When AgSbSe₂ (C2/c, #15) is calculated with r2SCAN+rVV10 shifted to the HSE06 gap, the computed blueshift of the absorption onset from the bandgap is 0.44 eV, the photon energy hν at the 10 per micron onset of direct absorption is 1.77 eV, the absorption coefficient at 589 nm from direct transitions is 29 per μm and the limiting efficiency of a 0.5-micrometre-thick solar cell based on the direct absorption spectrum is 20.2 %.
When Ba3MoN4 (P-421c) is calculated with DFT-r2SCAN, the net spin moment is 0.00 μB per atom.